Calculated properties

CeIrIn2 (space group Cmcm) / r²SCAN / field gradient Vzz (In): 8.56 ×10²¹ V/m² / field gradient's asymmetry (In): 0.19 / quadrupole coupling size (In): 160 MHz / highest NQR line (In): 26.6 MHz
Sc$_3$AuSi$_3$ (space group C2/m) / r²SCAN / wavelength (dip in reflectance): 740 nm / reflectance (dip in reflectance): 44 %
Sn$_4$BiSb (space group Pmmm) / r²SCAN+rVV10 / field gradient Vzz (Bi): -12.0 ×10²¹ V/m² / field gradient's asymmetry (Bi): 0.21 / quadrupole coupling size (Bi): 122 MHz / highest NQR line (Bi): 20.3 MHz
CaLaPdSn$_2$ (space group C2/m) / r²SCAN / states at the Fermi level: 0.43 per eV per atom
full-Heusler Co$_2$TiGa, (111)-oriented surface, terminated by a half layer of Ti, with Co beneath / r²SCAN / tensile surface stress averaged over directions: 1.8 N/m
Ni$_2$Cu$_6$Au (space group R$\bar{3}$m) / r²SCAN / colour CIELAB (L*): 85 / colour CIELAB (a*): -2 / colour CIELAB (b*): 3 / colour CIELAB (C*): 3
zinc blende BeTe / revPBE+D3 / volume: 21 Å³ per atom
wurtzite BeS (space group P63mc), electrons / HSE06 + SOC / highest power factor over relaxation time (with a coefficient of at least 100 microvolt per K, 300 K): 5.6 ×10¹⁰ W/(m K² s)
Ca$_5$MgS$_6$ (space group C2/m), T = 300 K / r²SCAN / lattice thermal conductivity (a): 8.7 W/(m K) / lattice thermal conductivity (b): 8.1 W/(m K) / lattice thermal conductivity (c): 8.5 W/(m K)
BaNd2ZnO5 (space group I4/mcm) / r²SCAN0 / energy of formation: -3.1 eV per atom
CeAm$_2$N$_3$ (space group Immm) / r²SCAN / plasma frequency: 1.69 eV / rms Fermi velocity: 1.41 ×10⁵ m/s / resistivity times mean free path: 25.8 ×10⁻¹⁶ Ω m² / lowest plasma frequency: 1.06 eV / highest plasma frequency: 2.11 eV / resistivity times mean free path along best axis: 17.1 ×10⁻¹⁶ Ω m²
Cu$_3$AgCl$_4$ (space group I$\bar{4}$2m) / MACE-MPA-0 (machine-learned potential) / shear modulus (Hill average): 6.84 GPa / Young's modulus (Hill average): 19.34 GPa / elastic constant C11: 46.06 GPa / elastic constant C12: 34.97 GPa / elastic constant C13: 33.94 GPa / elastic constant C33: 42.07 GPa
MnPdTe$_4$ (space group P2/m) / r²SCAN+rVV10 / magnetisation: 0.26 T / spin polarisation at Fermi level: 50 %
Ca$_2$CdH$_6$ (space group Fm$\bar{3}$m) / GGA-PBEsol (remark: without LO-TO splitting) / top optical phonon: 1311 cm⁻¹
InAlTeO$_6$ (space group P$\bar{3}$1c), free carriers (electrons) / r²SCAN + SOC / Seebeck coefficient at 900 K (doping 1e+18 per cm³): -486 μV/K / Seebeck coefficient at 900 K (doping 1e+19 per cm³): -291 μV/K / Seebeck coefficient at 900 K (doping 1e+20 per cm³): -120 μV/K
V5Ru (space group Cmmm) / HSE / energy of formation: -0.3 eV per atom
ScI$_2$Br (space group Immm) / r²SCAN+rVV10 shifted to the HSE06 gap / calculated onset above band gap: 0.37 eV / onset of direct absorption at 10 per μm: 3.30 eV / direct absorption at 589 nm: 0.00 per μm / efficiency of an ideal solar cell 0.5 μm thick by direct absorption: 5.1 %
BaCdS$_2$O$_8$ (space group R$\bar{3}$) / RPA@r²SCAN / energy of formation: -2.0 eV per atom
KTaP$_2$O$_6$(P$_2$O$_7$) (space group P2$_1$2$_1$2$_1$), neutral missing O atom, 4a site (0.15, 0.94, 0.09), O-rich conditions / r²SCAN / unrelaxed formation energy: 3.87 eV / change of net moment: 0.0 μB
Ca$_3$Ag$_2$In$_4$ (space group C2/m) / r²SCAN / interband ε2 (3 eV): 8.9 / interband ε2 (5 eV): 4.4
Mg$_3$Ag$_8$ (space group C2/m) / r²SCAN (remark: metallic, and in good metals electrons carry most of the heat) / bulk over shear modulus: 2.92 / longitudinal sound speed: 3.96 km/s / transverse sound speed: 1.92 km/s / mean sound speed: 2.15 km/s / Debye temperature: 247 K / minimum lattice thermal conductivity: 0.64 W/(m K)
Na2Ga2TeSe3 (space group C2) / r²SCAN / energy of formation: -0.9 eV per atom
Na5(CN2)2(N3) (space group I4/mmm) / r²SCAN, of the electrons alone, at long wavelengths / birefringence: 0.031 / refractive index: 1.643
MgNi2AsP (space group Fmm2) / PBEsol+DMFT / largest lasting moment of a d shell in the paramagnet: 0.043 μB / largest instantaneous moment of a d shell: 0.953 μB / mass enhancement of the quasiparticles: 1.192